Computed values

r2SCAN gives tetragonal Zr4PdAs [P4/mcc] a formation energy of -0.7 eV/atom. r2SCAN gives hexagonal Ru3Ir [P63/mmc] an elastic constant (C11) of 630 GPa, an elastic constant (C12) of 208 GPa, an elastic constant (C13) of 196 GPa, an elastic constant (C33) of 712 GPa and an elastic constant (C44) of 176 GPa.